Computed values

1. BaSe₂F₁₀ (C2/c, monoclinic): r2SCAN+rVV10 layer spacing in the crystal 7.65 Å, shortest contact between layers 2.85 Å
2. C3H5CuN4S (P21/c): r2SCAN+rVV10 layer spacing in the crystal 8.25 Å, shortest contact between layers 2.26 Å
3. TaNi2Te2 (Pnma): r2SCAN+rVV10 layer spacing in the crystal 8.66 Å, shortest contact between layers 3.91 Å